Computed values

* Au8AgPb2 in C2/m: PBEsol average nearest-neighbor distance at the 12-coordinate Pb site 3.264 Å
* Mn16PbGe in C2/m: r2SCAN average nearest-neighbor distance at the 12-coordinate Pb site 2.689 Å